According to r²SCAN+rVV10, ScBaTe$_2$F in P4/mmm has a minimum scandium–fluorine bond distance d$_{min}$ of 2.09 Å, a minimum scandium–tellurium bond distance d$_{min}$ of 2.89 Å and a minimum barium–tellurium bond distance d$_{min}$ of 3.57 Å.